Calculated properties

With r²SCAN, we obtain for Ba2Pd2In (Fdd2) a volume per atom of 28.7 Å3/atom.